Computed values

PET-OMat-S (machine-learned potential) gives IrAg [P-6m2, hexagonal] a formation energy of 0.36 eV per atom.
r2SCAN meta-GGA predicts that Li2BAsO4 [P2_1, monoclinic] has a formation energy of -2.09 eV per atom.